Calculated properties

When the P-3m1 TiTe2(0001)/F-43m ZnS(110) interface, coincidence cell 3 is calculated with r²SCAN+rVV10 with HSE06 band edges (remark: this method failed a lab check: a barrier's change between two metals on one substrate), the electron injection barrier is 1.62 eV and the hole injection barrier is 1.79 eV. We ran DFT-r2SCAN on Co6GeSc12 in Im-3, cubic and found that its on-site magnetic moment m_Sc is -0.13 μ_B and its on-site magnetic moment m_Co is 0.71 μ_B. When ordered In0.5Al0.5F3 in P-31c, trigonal is calculated with DFT-r2SCAN, the Froehlich coupling parameter of the electron polaron is 3.48, the polaronic binding energy of a conduction electron is 214 meV, the polaron mass for electrons is 1.3 m_0, the α_h is 9.32 and the effective longitudinal optical phonon frequency is 58 meV. When HfSiTa2 in Cmcm, orthorhombic is calculated with DFT-r2SCAN, the average interband ε₂ between 800 and 2500 nm is 36. When ordered Ba0.25Sr0.75ZrO3 in Pm, monoclinic (temperature: 300, mass of: Ba, mass: 87.6) is calculated with Boltzmann equation in r²SCAN, with Ba's mass set to 87.6, the r2SCAN Boltzmann-transport lattice thermal conductivity κ_lat at 300 K, averaged over x, y and z, with the mass of one element artificially changed is 2.60 W/(m·K), the r2SCAN Boltzmann-transport lattice thermal conductivity κ_l along the best-conducting direction at 300 K after mass substitution on one element is 2.74 W/(m·K), the smallest principal component of the lattice thermal conductivity tensor at 300 K from the Boltzmann transport equation with r²SCAN and a modified mass for one element is 2.40 W/(m·K), the ratio of κ_ph along the most conductive direction to that along the least conductive at 300 K with one element assigned a different mass (Boltzmann transport, r²SCAN meta-GGA) is 1.14, the mean phonon thermal conductivity of the isotopically pure crystal at 300 K from the Boltzmann transport equation in r2SCAN, with the mass of one element altered is 2.61 W/(m·K) and the mean relative phonon linewidth at 300 K (BTE, r2SCAN, one element's mass changed) is 3.71 %. We ran DFT-r2SCAN on Ca3O18Rh2Se6 in R-3c, rhombohedral and found that its E above hull is 0.0 meV atom⁻¹, its atomisation energy per atom is 4.36 eV/atom and its ρ is 4.41 g cm⁻³. When O3PdSr in C2221, orthorhombic is calculated with DFT-r2SCAN, the cell volume per atom is 13 Å³ per atom. We ran DFT-r2SCAN on AgGaSiO5 in C2/c and found that its cell volume per atom is 14 Å³ per atom. When a neutral Ti vacancy defect in AlNi2Ti in P63/mmc, hexagonal (32-atom cell) is calculated with r²SCAN+rVV10, the N(E) within ~0.4 eV of E_F is 0.683 states/eV per atom. When CuMn2S2Se2 in F-43m, cubic is calculated with DFT-r2SCAN, the cell volume per atom is 19 Å³ per atom. We ran DFT-HSE06 on B2Mo in P63/mmc, hexagonal (on the lattice of CrB2) and found that its lowest q = 0 optical phonon frequency ν_opt (minus sign if imaginary) is 142.5 1/cm. When FHgN in P21/c, monoclinic is calculated with DFT-HSE06, the theoretical VBM–CBM gap is 3.0 eV.